Calculations on Fe1 Ge2 Y1 in Cmcm, no. 63 with r²SCAN (remark: the magnetic order is undecided) yield a net magnetic moment per formula unit of 2.6 μB.

With r²SCAN, we obtain for Dy3 Ga9 Pd2 in Immm, no. 71 (remark: 4f moments left out) a net magnetic moment per formula unit of 0.00 μB.

With HSE06, we obtain for Cu1 Nd1 S2 in P2₁/c, no. 14 (remark: 4f moments left out) a net magnetic moment per formula unit of 0.00 μB.

Calculations on α-Sr₂CrO₄ in I4/mmm, no. 139 with vdW-DF-cx (remark: other calculations of this phase find no net moment) yield a net magnetic moment per formula unit of 1.94 μB.

Calculations on C2 Ho1 K1 O6 in C2/c, no. 15 with r²SCAN (remark: 4f moments left out) yield a net magnetic moment per formula unit of 0.00 μB.

With r²SCAN, we obtain for Cs2YBiTe in Pbcm a net magnetic moment per formula unit of 0.00 μB.

Calculations on YTaNb2O6 in C2221 with r²SCAN yield a net magnetic moment per formula unit of 0.00 μB.

With r²SCAN, we obtain for Bi1 K2 O6 Ta1 in Cmmm, no. 65 a net magnetic moment per formula unit of 0.00 μB.

With TASK, we obtain for In1 Mg4 Ti1 in Amm2, no. 38 (remark: another spin order may be lower) a net magnetic moment per formula unit of 3.09 μB.

With r²SCAN+U, we obtain for Br6 Ce1 Pb1 Tl1 in P3̄1c, no. 163 a net magnetic moment per formula unit of 1.00 μB.

With r²SCAN, we obtain for Rh2 Sn2 Zn3 in P6₃/mmc, no. 194 a net magnetic moment per formula unit of 0.00 μB.

Calculations on In1 O12 Ru2 Sr6 in C2/m, no. 12 with r²SCAN yield a net magnetic moment per formula unit of 5.00 μB.